Simulation summary

When n-type carriers in Bi1 O3 Sc1 [No. 62] is calculated with r²SCAN with spin–orbit coupling, the maximum PF/τ at 300 K is 21 ×10¹⁰ W/(m K² s), the maximum PF/τ at 600 K is 37 ×10¹⁰ W/(m K² s) and the maximum PF/τ at 900 K is 44 ×10¹⁰ W/(m K² s). We ran r²SCAN+rVV10 on Pt(111) (Fm-3m)/CaO(100) (Fm-3m) and found that its shortest nearest-neighbor distance across the interface is 2.26 angstrom and its interface dipole Δ is 3.11 eV. When a neutral vacant niobium site (site 3 of 5) in ordered Ta0.125Nb0.875As0.125P0.875 [No. 3] (32-site supercell) is calculated with HSE12s, the electronic density of states near the Fermi level (within about 0.4 eV) is 0.325 states/eV per atom. When AgH2OCl [Pmma] (+2% biaxial strain in the (001) plane) is calculated with MGGAC, the me* is 0.40 m_e. We ran r²SCAN on Ba3CaPdO6 [R-3c] (at 600 K) and found that its phonon thermal conductivity in the a direction inside one 100 nm grain is 1.7 W/m·K, its lattice thermal conductivity along the b axis within a single 100 nm grain is 1.7 W/m·K and its lattice contribution to the thermal conductivity along c within one grain of size 100 nm is 3.0 W/m·K. When La6 O1 S1 Te4 [No. 12] is calculated with r²SCAN (remark: without LO-TO splitting), the maximum zone-center phonon frequency (no LO-TO splitting) is 254 cm⁻¹. We ran r²SCAN on La2PdScO6 [C2/m] and found that its G is 58.9 GPa, its modulus of elasticity in tension is 157 GPa, its Poisson coefficient is 0.33, its crystallographic density Dx is 6.57 g/cm3, its K is 148 GPa and its universal elastic anisotropy (AU) is 0.60. When a zinc-on-copper antisite defect in wurtzite-stannite Cu2ZnSnS4 (in the growth regime where the defect forms most readily) is calculated with r²SCAN with HSE06 band edges (remark: further charges may be stable), the defect formation energy at mid-gap is 0.45 eV.